According to PBEsol, a sheet of MgMnZn2Cl8 (remark: doubtful: it includes the strain energy of another functional's geometry) has a mixing energy relative to isostructural MnZnCl4 and MgZnCl4 sheets of -0.321 meV atom⁻¹.